DFT results

Q: What does PET-OMat-S (machine-learned potential) give for ordered Ta₀.₅Nb₀.₅N [Pmma]?
A: The cell volume V (8 atoms) is 86.68 Å³.

Task: estimate the PBEsol result for Na₄Zr₂Se₃S₃ [Cm].
Answer: cell volume (24 atoms) 554.1 Å³

Task: estimate the r2SCAN result for BaBe(PO4)F [Cc].
Answer: unit cell volume 398.4 Å³ and number of atoms in the cell 32

Task: estimate the HISS result for InGa₂Al₃As₄Sb₂ [Cm].
Answer: volume of the unit cell 609.3 Å³ and number of formula units Z 2

Task: estimate the r2SCAN result for Mn₄Al₃ [C2/m].
Answer: volume of the unit cell (14 atoms) 202.0 Å³

Q: What does r2SCAN give for SrCa₆ [R3̄]?
A: The volume of the conventional unit cell (hexagonal axes) is 945.3 Å³, the number of atoms in the cell is 21 and the volume per atom is 45.02 Å³.

Q: What does r2SCAN give for CsAgBr₂I [I4/mmm]?
A: The unit-cell volume (20 atoms) is 693.1 Å³.

Task: estimate the PBE result for Na₃LiBr₃Cl [R3m].
Answer: volume of the conventional unit cell (hexagonal axes) 764.4 Å³ and number of formula units Z 3

Q: What does PBEsol give for YIr₂Sn [I4/mmm]?
A: The cell volume V is 142.4 Å³ and the number of formula units Z is 2.

Task: estimate the r²SCAN+rVV10 result for BaZn₂As₂ [P3̄m1].
Answer: volume of the conventional unit cell (Z = 1) 118.6 Å³

Q: What does PBEsol give for Sr3V2O8 [R-3m]?
A: The cell volume V (hexagonal axes) is 538.6 Å³ and the number of formula units Z is 3.

Q: What does PET-OMAD-S (machine-learned potential) give for Li₂AuPtCd₄ [R3m]?
A: The cell volume (hexagonal axes, Z = 3) is 413.3 Å³.